Simulation summary

compound & space group & functional & spin-only magnetisation [T] \\
\hline
Al₃FeV₁₂ & Pmmm & r²SCAN + spin-orbit coupling & 0.12 \\
BaMo₂O₈V & P3̄m1 & r²SCAN + spin-orbit coupling & 0.17 \\
Pd3Au & I4/mmm & r²SCAN + spin-orbit coupling & 0.13 \\
NiPd₂Pt₉ & P4/mmm & r²SCAN + spin-orbit coupling & 0.21 \\
Ge₂Mn₃SiTi₃ & P6̄2m & r²SCAN + spin-orbit coupling & 0.66 \\
Cr₂MnTe₆ & C2/m & r²SCAN + spin-orbit coupling & 0.40 \\
GaMnRuV & P4mm & r²SCAN + spin-orbit coupling & 0.44 \\
SrNi2Ir & R-3m & r²SCAN + spin-orbit coupling & 0.13 \\
Fe₂Ni₃Rh₄ & C2/m & r²SCAN + spin-orbit coupling & 1.23 \\
TaCoAs & Pnma & r²SCAN + spin-orbit coupling & 0.22 \\